First-principles data

Formula & Space group & Theory & Remark & Result \\
\hline
Zr$_{5}$Mn$_{4}$Au & P4/mmm & DFT (r2SCAN) & - & elastic constant C$_{11}$ 154 GPa; elastic constant C$_{12}$ 39.3 GPa; elastic constant C$_{13}$ 79.0 GPa; elastic constant C$_{33}$ 115 GPa; elastic constant C$_{44}$ 64.3 GPa; elastic constant C$_{66}$ 33.9 GPa \\
CaMnB4 & Cmmm & DFT (r2SCAN) & - & elastic constant C$_{11}$ 433 GPa; elastic constant C$_{12}$ 57.8 GPa; elastic constant C$_{13}$ 50.7 GPa; elastic constant C$_{22}$ 449 GPa; elastic constant C$_{23}$ 56.1 GPa; elastic constant C$_{33}$ 317 GPa \\
BaRh$_{4}$S$_{8}$ & C2/m & DFT (r2SCAN) & - & elastic constant C$_{46}$ 13.8 GPa \\
Ni$_{5}$ZnSe & P4/mmm & DFT (r2SCAN) & - & elastic constant C$_{11}$ 242 GPa; elastic constant C$_{12}$ 132 GPa; elastic constant C$_{13}$ 149 GPa; elastic constant C$_{33}$ 215 GPa; elastic constant C$_{44}$ 93.0 GPa; elastic constant C$_{66}$ 99.3 GPa \\
NiZn$_{4}$ & I4/m & DFT (r2SCAN) & - & elastic constant C$_{11}$ 176 GPa; elastic constant C$_{12}$ 83.8 GPa; elastic constant C$_{13}$ 112 GPa; elastic constant C$_{33}$ 152 GPa; elastic constant C$_{44}$ 79.5 GPa; elastic constant C$_{66}$ 63.8 GPa \\
LiSrRhF$_{6}$ & P312 & DFT (r2SCAN) & - & elastic constant C$_{11}$ 87.2 GPa; elastic constant C$_{12}$ 45.5 GPa; elastic constant C$_{13}$ 51.8 GPa; elastic constant C$_{33}$ 89.1 GPa; elastic constant C$_{44}$ 38.1 GPa; elastic constant C$_{15}$ 13.3 GPa \\
PbMoO$_{3}$(SeO$_{3}$) & P$\bar{1}$ & DFT (r2SCAN) & - & elastic constant C$_{11}$ 74.6 GPa; elastic constant C$_{12}$ 50.2 GPa; elastic constant C$_{13}$ 22.4 GPa; elastic constant C$_{22}$ 158 GPa; elastic constant C$_{23}$ 35.2 GPa; elastic constant C$_{33}$ 55.8 GPa \\
double perovskite La$_{2}$CoTiO$_{6}$ & - & r2SCAN+U & - & elastic constant C$_{11}$ 281 GPa; elastic constant C$_{12}$ 119 GPa; elastic constant C$_{13}$ 131 GPa; elastic constant C$_{22}$ 224 GPa; elastic constant C$_{23}$ 115 GPa; elastic constant C$_{33}$ 261 GPa \\
Y3Au2Ga & P4/mmm & DFT (r2SCAN) & - & elastic constant C$_{11}$ 124 GPa; elastic constant C$_{12}$ 62.8 GPa; elastic constant C$_{13}$ 65.7 GPa; elastic constant C$_{33}$ 126 GPa; elastic constant C$_{44}$ 40.2 GPa; elastic constant C$_{66}$ 43.0 GPa \\
TaRhIrZn & I$\bar{4}$m2 & DFT (r2SCAN) & - & elastic constant C$_{11}$ 333 GPa; elastic constant C$_{12}$ 200 GPa; elastic constant C$_{13}$ 220 GPa; elastic constant C$_{33}$ 362 GPa; elastic constant C$_{44}$ 131 GPa; elastic constant C$_{66}$ 160 GPa \\
C$_{16}$H$_{26}$N$_{2}$O$_{7}$ & P1 & r2SCAN+rVV10 & - & elastic constant C$_{24}$ 2.4 GPa; elastic constant C$_{25}$ -0.8 GPa; elastic constant C$_{26}$ -0.3 GPa; elastic constant C$_{34}$ -3.2 GPa; elastic constant C$_{35}$ 0.6 GPa; elastic constant C$_{36}$ 1.2 GPa \\
La$_{2}$Rh$_{2}$O$_{7}$ & Fd$\bar{3}$m & DFT (r2SCAN) & - & elastic constant C$_{11}$ 276 GPa; elastic constant C$_{12}$ 146 GPa; elastic constant C$_{44}$ 83.2 GPa \\
K2U2O7 & P21/c & DFT (r2SCAN) & - & elastic constant C$_{11}$ 76.5 GPa; elastic constant C$_{12}$ 40.0 GPa; elastic constant C$_{13}$ 31.1 GPa; elastic constant C$_{22}$ 138 GPa; elastic constant C$_{23}$ 61.2 GPa; elastic constant C$_{33}$ 181 GPa \\
Ba$_{3}$Sn$_{2}$P$_{4}$ & P2$_{1}$/c & r2SCAN+rVV10 & - & elastic constant C$_{44}$ 33.6 GPa; elastic constant C$_{55}$ 33.7 GPa; elastic constant C$_{66}$ 29.8 GPa; elastic constant C$_{15}$ -10.6 GPa; elastic constant C$_{25}$ 10.6 GPa; elastic constant C$_{35}$ 0.9 GPa \\
La2ZrPt4Ga3 & P-4m2 & DFT (r2SCAN) & elastically unstable & elastic constant C$_{11}$ 143 GPa; elastic constant C$_{12}$ 87.7 GPa; elastic constant C$_{13}$ 119 GPa; elastic constant C$_{33}$ 171 GPa; elastic constant C$_{44}$ 32.4 GPa; elastic constant C$_{66}$ -2.2 GPa \\
TaWO$_{5}$ & C2/c & r2SCAN+U & - & elastic constant C$_{46}$ 4.7 GPa \\
Ta$_{2}$IrTe$_{6}$ & C2/m & r2SCAN+rVV10 & - & elastic constant C$_{46}$ 3.9 GPa \\
Co$_{6}$Ga$_{5}$Al & Cmmm & DFT (r2SCAN) & - & elastic constant C$_{44}$ 126 GPa; elastic constant C$_{55}$ 126 GPa; elastic constant C$_{66}$ 47.9 GPa \\
PdTiO$_{4}$ & Cmmm & DFT (r2SCAN) & - & elastic constant C$_{44}$ 141 GPa; elastic constant C$_{55}$ 92.6 GPa; elastic constant C$_{66}$ 14.0 GPa \\
Ti$_{3}$V$_{2}$B$_{6}$ & Cmmm & DFT (r2SCAN) & - & elastic constant C$_{44}$ 221 GPa; elastic constant C$_{55}$ 267 GPa; elastic constant C$_{66}$ 224 GPa \\
Eu$_{2}$Ge & Pnma & DFT (r2SCAN) & - & elastic constant C$_{11}$ 34.0 GPa; elastic constant C$_{12}$ 27.5 GPa; elastic constant C$_{13}$ 26.2 GPa; elastic constant C$_{22}$ 53.6 GPa; elastic constant C$_{23}$ 29.1 GPa; elastic constant C$_{33}$ 66.4 GPa \\
hcp praseodymium & - & DFT (r2SCAN) & - & elastic constant C$_{11}$ 46.1 GPa; elastic constant C$_{12}$ 17.2 GPa; elastic constant C$_{13}$ 11.4 GPa; elastic constant C$_{33}$ 33.4 GPa; elastic constant C$_{44}$ 11.3 GPa \\
barium metasilicate (BaSiO$_{3}$) & P2$_{1}$2$_{1}$2$_{1}$ & DFT (r2SCAN) & - & elastic constant C$_{11}$ 133 GPa; elastic constant C$_{12}$ 48.5 GPa; elastic constant C$_{13}$ 32.9 GPa; elastic constant C$_{22}$ 109 GPa; elastic constant C$_{23}$ 39.2 GPa; elastic constant C$_{33}$ 81.1 GPa \\
Ca$_{2}$CuIrO$_{6}$ & C2/m & DFT (r2SCAN) & - & elastic constant C$_{44}$ 70.3 GPa; elastic constant C$_{55}$ 14.1 GPa; elastic constant C$_{66}$ 20.0 GPa; elastic constant C$_{15}$ -27.5 GPa; elastic constant C$_{25}$ -7.9 GPa; elastic constant C$_{35}$ -26.9 GPa \\